| Crystal | Space group | Case | Functional | Remark | Result |
|---|---|---|---|---|---|
| CaO₂Zn | No. 115 | - | r²SCAN | - | volume 13.0 Å^3/atom |
| α-germanium selenide | - | As replacing Ge (As_Ge) | r²SCAN+rVV10 with HSE06 band edges | - | (+/-) charge transition level above the VBM 0.93 eV; (+/-) charge transition level below the CBM 0.43 eV |
| manganese aluminate spinel | - | - | HSE06 | - | theoretical direct band gap 4.59 eV |
| Zr2Rh on AlGaN2(000-1) | - | - | r²SCAN with HSE06 band edges | this method failed its lab check | Schottky barrier Φ_n 2.33 eV; Schottky barrier Φ_p 1.85 eV |
| AlBr₇Se | No. 7 | - | r²SCAN+rVV10 | - | main component V_zz of the EFG tensor at Al -0.35 ×10²¹ V/m²; asymmetry parameter η of the Al EFG tensor 0.89; modulus of the aluminum nuclear quadrupole coupling e²Qq/h 1.23 MHz; highest Al NQR frequency 0.332 MHz; main component V_zz of the EFG tensor at Se -18.3 ×10²¹ V/m²; asymmetry parameter η of the Se EFG tensor 0.24 |
| CdZn4Se5 | R3m | Se on Cd's site | r²SCAN with HSE06 band edges | - | unpaired electron count at charge +2 0.00; unpaired electron count at charge +1 1; unpaired electron count at charge 0 0.00; unpaired electron count at charge -2 0.00 |
| Sc2Zr8O19 | P-4m2 | electrons | HSE06 + SOC | - | thermoelectric power at 900 K and a carrier density of 1e+18 cm⁻³ -554 μV/K; thermoelectric power at 900 K and a carrier density of 1e+19 cm⁻³ -356 μV/K; thermoelectric power at 900 K and a carrier density of 1e+20 cm⁻³ -159 μV/K |
| cubic InP(110)/cubic PbS(110) interface, lattice match 3 | - | - | r²SCAN+rVV10 | - | interfacial work of separation 0.622 J m⁻²; shortest interatomic distance across the interface 2.14 Å; dipole potential step across the interface 0.807 eV |